Compound; Symmetry; Method; Result
Zr2PdPt9; P4/mmm, no. 123; DFT-r2SCAN; "ΔE_hull 7 meV/atom; cohesive energy (E_coh) 6.31 eV per atom; density of states at the Fermi level 0.80 per eV per atom; γ_bare 22.6 mJ/(mol K²); mass density 17.77 g/cc; formation energy with SOC -0.741 eV per atom"
La7In3N2; Cmmm, no. 65; DFT-r2SCAN; "ΔE_hull 39 meV/atom; cohesive energy (E_coh) 4.63 eV per atom; density of states at the Fermi level 0.71 per eV per atom; γ_bare 20.0 mJ/(mol K²); mass density 6.74 g/cc"
Li2BaP4; Fddd; DFT-r2SCAN; "ΔE_hull 2 meV/atom; cohesive energy (E_coh) 3.47 eV per atom; density of states at the Fermi level 0.015 per eV per atom; γ_bare 0.28 mJ/(mol K²); mass density 3.18 g/cc"
Ca6Zn2N; P21/c; DFT-r2SCAN; "ΔE_hull 8 meV/atom; cohesive energy (E_coh) 2.65 eV per atom; density of states at the Fermi level 0.65 per eV per atom; γ_bare 13.68 mJ/(mol K²); mass density 2.54 g/cc"
Ag2Au4Zn; Cmmm, no. 65; DFT-r2SCAN; "ΔE_hull 60 meV/atom; cohesive energy (E_coh) 3.05 eV per atom; density of states at the Fermi level 0.26 per eV per atom; γ_bare 4.34 mJ/(mol K²); mass density 14.73 g/cc; formation energy with SOC -0.063 eV per atom"
Sc3Ag9Zn2; Immm, no. 71; DFT-r2SCAN; "ΔE_hull 143 meV/atom; cohesive energy (E_coh) 3.00 eV per atom; density of states at the Fermi level 0.60 per eV per atom; γ_bare 19.9 mJ/(mol K²); mass density 7.94 g/cc"
Sc2RuGe2; C2/m; DFT-r2SCAN; "ΔE_hull 40 meV/atom; cohesive energy (E_coh) 5.25 eV per atom; density of states at the Fermi level 0.56 per eV per atom; γ_bare 6.55 mJ/(mol K²); mass density 6.19 g/cc"
La2PdPt3Al2; P3m1, no. 156; DFT-r2SCAN; "ΔE_hull 52 meV/atom; cohesive energy (E_coh) 5.66 eV per atom; density of states at the Fermi level 0.46 per eV per atom; γ_bare 8.64 mJ/(mol K²); mass density 10.21 g/cc; formation energy with SOC -1.112 eV per atom"
Ti3Fe2Co; P-3m1; DFT-r2SCAN; "ΔE_hull 4 meV/atom; cohesive energy (E_coh) 4.97 eV per atom; density of states at the Fermi level 0.40 per eV per atom; γ_bare 5.64 mJ/(mol K²); mass density 6.61 g/cc"
Tm3Pt; Pnma, no. 62; DFT-r2SCAN; "ΔE_hull 8 meV/atom; density of states at the Fermi level 0.94 per eV per atom; γ_bare 8.88 mJ/(mol K²); mass density 11.23 g/cc; net non-4f magnetic moment 0.40 μB per formula unit; formation energy with SOC -0.821 eV per atom"
ZrFe4Rh; F-43m; DFT-r2SCAN; "ΔE_hull 95 meV/atom; cohesive energy (E_coh) 5.16 eV per atom; density of states at the Fermi level 0.74 per eV per atom; γ_bare 10.50 mJ/(mol K²); mass density 8.41 g/cc"
MgIr; C2/m, no. 12; DFT-r2SCAN; "ΔE_hull 7 meV/atom; cohesive energy (E_coh) 4.81 eV per atom; density of states at the Fermi level 0.28 per eV per atom; γ_bare 1.30 mJ/(mol K²); mass density 11.71 g/cc; formation energy with SOC -0.382 eV per atom"
CaYSi4; Immm, no. 71; DFT-r2SCAN; "ΔE_hull 91 meV/atom; cohesive energy (E_coh) 4.59 eV per atom; density of states at the Fermi level 0.42 per eV per atom; γ_bare 5.94 mJ/(mol K²); mass density 3.37 g/cc"
Y2Pd5Au5; C2/m, no. 12; DFT-r2SCAN; "ΔE_hull 30 meV/atom; cohesive energy (E_coh) 4.43 eV per atom; density of states at the Fermi level 0.28 per eV per atom; γ_bare 7.8 mJ/(mol K²); mass density 13.32 g/cc; formation energy with SOC -0.614 eV per atom"
LaPdIn; Pnma, no. 62; DFT-r2SCAN; "ΔE_hull 12 meV/atom; cohesive energy (E_coh) 4.35 eV per atom; density of states at the Fermi level 0.50 per eV per atom; γ_bare 3.51 mJ/(mol K²); mass density 8.26 g/cc"
TiVAl6; P4/mmm, no. 123; DFT-r2SCAN; "ΔE_hull 74 meV/atom; cohesive energy (E_coh) 4.18 eV per atom; density of states at the Fermi level 0.43 per eV per atom; γ_bare 8.00 mJ/(mol K²); mass density 3.55 g/cc"
Sn8Bi; I4/mmm, no. 139; DFT-r2SCAN; "ΔE_hull 233 meV/atom; cohesive energy (E_coh) 2.92 eV per atom; density of states at the Fermi level 0.50 per eV per atom; γ_bare 10.53 mJ/(mol K²); mass density 7.71 g/cc; formation energy with SOC 0.239 eV per atom"
ScHf4Se8; R-3m, no. 166; DFT-r2SCAN; "ΔE_hull 0.0 meV/atom; cohesive energy (E_coh) 5.41 eV per atom; density of states at the Fermi level 0.34 per eV per atom; γ_bare 10.5 mJ/(mol K²); mass density 7.51 g/cc; formation energy with SOC -1.580 eV per atom"
MgPd3Sn2; C2/m, no. 12; DFT-r2SCAN; "ΔE_hull 95 meV/atom; cohesive energy (E_coh) 3.94 eV per atom; density of states at the Fermi level 0.28 per eV per atom; γ_bare 3.96 mJ/(mol K²); mass density 8.54 g/cc; formation energy with SOC -0.511 eV per atom"
Sc2MgPd3; P4/mmm, no. 123; DFT-r2SCAN; "ΔE_hull 0.0 meV/atom; cohesive energy (E_coh) 4.54 eV per atom; density of states at the Fermi level 0.48 per eV per atom; γ_bare 6.84 mJ/(mol K²); mass density 6.97 g/cc"
Ni2PtAu; Pmmm, no. 47; DFT-r2SCAN; "ΔE_hull 80 meV/atom; cohesive energy (E_coh) 4.60 eV per atom; density of states at the Fermi level 0.91 per eV per atom; γ_bare 8.60 mJ/(mol K²); mass density 15.48 g/cc; formation energy with SOC -0.007 eV per atom"
Pd12CuSn3; P4/mmm; DFT-r2SCAN; "ΔE_hull 29 meV/atom; cohesive energy (E_coh) 4.30 eV per atom; density of states at the Fermi level 0.75 per eV per atom; γ_bare 28.2 mJ/(mol K²); mass density 11.31 g/cc; formation energy with SOC -0.365 eV per atom"
Sc4MoAl3; I4/mmm, no. 139; DFT-r2SCAN; "ΔE_hull 20 meV/atom; cohesive energy (E_coh) 4.44 eV per atom; density of states at the Fermi level 0.39 per eV per atom; γ_bare 7.28 mJ/(mol K²); mass density 3.88 g/cc"
TaV2C2; R-3m; DFT-r2SCAN; "ΔE_hull 66 meV/atom; cohesive energy (E_coh) 7.10 eV per atom; density of states at the Fermi level 0.49 per eV per atom; γ_bare 5.70 mJ/(mol K²); mass density 9.21 g/cc; formation energy with SOC -0.591 eV per atom"
Ag3CuBr6; P21/c, no. 14; r²SCAN+rVV10; "ΔE_hull 25 meV/atom; cohesive energy (E_coh) 2.63 eV per atom; density of states at the Fermi level 0.33 per eV per atom; γ_bare 7.7 mJ/(mol K²); mass density 5.64 g/cc"
CaMg2CuAu4; R-3m, no. 166; DFT-r2SCAN; "ΔE_hull 89 meV/atom; cohesive energy (E_coh) 3.39 eV per atom; density of states at the Fermi level 0.29 per eV per atom; γ_bare 5.52 mJ/(mol K²); mass density 10.31 g/cc; formation energy with SOC -0.510 eV per atom"
Ni2CrTe3; P21/m, no. 11; r²SCAN+rVV10; "ΔE_hull 54 meV/atom; cohesive energy (E_coh) 3.75 eV per atom; density of states at the Fermi level 0.42 per eV per atom; γ_bare 5.88 mJ/(mol K²); mass density 6.93 g/cc; formation energy with SOC -0.234 eV per atom"
Ta6NbGa; Pm-3; DFT-r2SCAN; "ΔE_hull 68 meV/atom; cohesive energy (E_coh) 7.20 eV per atom; density of states at the Fermi level 0.66 per eV per atom; γ_bare 12.40 mJ/(mol K²); mass density 14.59 g/cc; formation energy with SOC -0.078 eV per atom"
ScTiSnN; P63mc, no. 186; DFT-r2SCAN; "ΔE_hull 51 meV/atom; cohesive energy (E_coh) 5.46 eV per atom; density of states at the Fermi level 0.46 per eV per atom; γ_bare 4.28 mJ/(mol K²); mass density 6.03 g/cc; formation energy with SOC -1.272 eV per atom"
Ti4SiBi2; I4/mcm; DFT-r2SCAN; "ΔE_hull 0.0 meV/atom; cohesive energy (E_coh) 4.50 eV per atom; density of states at the Fermi level 0.94 per eV per atom; γ_bare 15.47 mJ/(mol K²); mass density 7.75 g/cc; formation energy with SOC -0.485 eV per atom"
Ag4Au5; I4/mmm; DFT-r2SCAN; "ΔE_hull 2 meV/atom; cohesive energy (E_coh) 3.25 eV per atom; density of states at the Fermi level 0.24 per eV per atom; γ_bare 5.04 mJ/(mol K²); mass density 15.02 g/cc; formation energy with SOC -0.070 eV per atom"
Mg2IrZn; Pmmn, no. 59; DFT-r2SCAN; "ΔE_hull 76 meV/atom; cohesive energy (E_coh) 3.33 eV per atom; density of states at the Fermi level 0.38 per eV per atom; γ_bare 3.56 mJ/(mol K²); mass density 8.13 g/cc; formation energy with SOC -0.316 eV per atom"